Simulation summary

crystal	symmetry	case	theory	result
CuNaF3(001) surface	P21/c, #14	terminated by Na over F	r²SCAN	Cu magnetic moment (topmost sites, within atomic spheres) 0.72 μ_B
L10 NiFe(101) surface	P4/mmm, #123	terminated by NiFe over NiFe	r²SCAN	Fe magnetic moment (topmost sites, within atomic spheres) 3.12 μ_B; Ni magnetic moment (topmost sites, within atomic spheres) 0.81 μ_B